DFT results

| crystal | space group | theory | result |
|---|---|---|---|
| RbNaHg₂Br₆ | No. 148 | r2SCAN+D3(BJ) | conventional cell volume (hexagonal axes) 1079 Å³; number of formula units Z 3 |
| GeSe₂ | No. 164 | r2SCAN+D3(BJ) | conventional cell volume (3 atoms) 68.53 Å³; volume per atom 22.84 Å³ |
| Ca10(AsO4)6(O2) | P-3 | HSE06 | conventional cell volume (42 atoms) 572.9 Å³ |
| Ga₂BP₃ | No. 156 | PET-OMAD-S (machine-learned potential) | conventional cell volume 102.4 Å³; number of atoms in the cell 6; volume per atom 17.07 Å³ |
| Zn3CdSe4 | Amm2 | PBEsol | conventional cell volume 399.8 Å³; number of formula units Z 2 |
| Ti₁₀CuGa₂Sb₅ | No. 8 | r2SCAN+rVV10 | conventional cell volume (Z = 2) 619.2 Å³; volume per atom 17.20 Å³ |
| In₄N₂S₂Se | No. 12 | PET-OMat-S (machine-learned potential) | conventional cell volume (18 atoms) 376.6 Å³ |
| W₃Re | No. 10 | PBEsol | conventional cell volume 61.68 Å³; number of formula units Z 1; volume per atom 15.42 Å³ |